Calculated properties

r2SCAN run on Mn3Al4 [Immm] finished: bulk modulus B = 73 GPa
r2SCAN run on Nb₈Au [I4/mmm] finished: bulk modulus B = 183 GPa
r2SCAN run on Ca₃Mn₂N₄ [C2/m] finished: bulk modulus B = 96 GPa
r2SCAN+rVV10 run on Ga₃SiCN₃ [P3m1] finished: bulk modulus B = 208 GPa
PBEsol run on Cu₅AgO₂ [Cm] finished: bulk modulus B = 124 GPa
r2SCAN run on ordered YSe₀.₂S₀.₈ [C2/m] finished: bulk modulus B = 95 GPa
r2SCAN run on Zr₅Cd₃ [P4/mmm] finished: bulk modulus B = 89 GPa
PBEsol run on TaMoC₂ [R3m] finished: bulk modulus B = 347 GPa
r2SCAN run on BaAu2Ge2 [I4/mmm] finished: bulk modulus B = 68 GPa
r2SCAN+rVV10 run on La8P3NTe4 [R-3m] finished: bulk modulus B = 72 GPa
r2SCAN run on Ba2LaSbO6 [Fm-3m] finished: bulk modulus B = 131 GPa
r2SCAN run on Y3Ag4SnS8 [R-3m] finished: bulk modulus B = 71 GPa
r2SCAN run on Ca₃Al₂As₄ [C2/c] finished: bulk modulus B = 55 GPa
r2SCAN run on CaMg₂Al₆O₁₂ [P-6] finished: bulk modulus B = 217 GPa
r2SCAN run on V₃Mn₈Ga [P3m1] finished: bulk modulus B = 74 GPa
r2SCAN run on Y2ScIn2 [P4/mbm] finished: bulk modulus B = 64 GPa
r2SCAN+rVV10 run on orthorhombic germanium disulfide finished: bulk modulus B = 23 GPa; vs observed: GeS2 (amorphous): bulk modulus = 13.5 GPa
r2SCAN run on BaBeSi [P63/mmc] finished: bulk modulus B = 50 GPa
r2SCAN run on Mg₆ZnGa₂ [P-62m] finished: bulk modulus B = 51 GPa
PET-MAD-S 1.6 (machine-learned potential) run on Ru₂ZnAl₃ [P4/mmm] finished: bulk modulus B = 154 GPa
r2SCAN run on V3W4Mo4 [C2/m] finished: bulk modulus B = 271 GPa
r2SCAN run on LaMnAgGe₂ [I-4m2] finished: bulk modulus B = 85 GPa
r2SCAN run on YRu₄As₁₂ [Im-3] finished: bulk modulus B = 137 GPa
r2SCAN run on La₂MnSi₂ [C2/m] finished: bulk modulus B = 65 GPa
r2SCAN run on Sc₆Mg₅Ag [Cmmm] finished: bulk modulus B = 56 GPa
r2SCAN run on Zr₂Pd₃Au₂ [C2/m] finished: bulk modulus B = 171 GPa
r2SCAN+rVV10 run on Mg₃W₃Si₄O₁₀S₆F₂ [P1] finished: bulk modulus B = 70 GPa
r2SCAN+U run on GeVO₄ [I4₁md] finished: bulk modulus B = 259 GPa
r2SCAN run on LiCo₆Ge₆ [P6/mmm] finished: bulk modulus B = 172 GPa
r2SCAN run on Nb₂S [C2/m] finished: bulk modulus B = 139 GPa
r2SCAN run on Ba₂BiGa₁₁O₂₀ [Cm] finished: bulk modulus B = 99 GPa
r2SCAN+rVV10 run on In₂Te₂S [Imm2] finished: bulk modulus B = 25 GPa